[SevenNet-0 (machine-learned potential)] PuSi (Pnma, #62): unit-cell volume = 178.9 Å³, number of atoms in the cell = 8
[HSE06] 4H-MnSrO₃ (P6₃/mmc, #194): unit-cell volume (20 atoms) = 231.4 Å³
[HSE06+D3] C₄Cl₃CoO₄Pb (R3, #146): cell volume (hexagonal axes, Z = 3) = 834.8 Å³
[PBEsol] GaAgMgSe₂S (P1, #1): unit cell volume = 285.4 Å³, number of formula units Z = 2
[HSE06] AlB3As2P2 (Fmm2): conventional cell volume = 468.1 Å³, number of atoms in the cell = 32
[PBEsol] CdK₂GeSe₃S (Cm, #8): cell volume (Z = 2) = 418.7 Å³
[PBEsol] chalcopyrite BeCN₂: unit cell volume (16 atoms) = 97.39 Å³
[PET-MAD-S 1.6 (machine-learned potential)] WNb₁₁ (Immm, #71): unit cell volume (Z = 2) = 432.5 Å³